Computed values

| Formula | Space group | Case | Method | Remark | HSE06 E_vac − E_VBM at the most stable surface [eV] | Surface EA (HSE06) [eV] |
|---|---|---|---|---|---|---|
| In₂P₂Se₃S₅ | P2₁, #4 | (001)-oriented surface | HSE06, as a correction to r²SCAN+rVV10 | about 0.4 eV less on a face of like energy | 6.97 | 4.11 |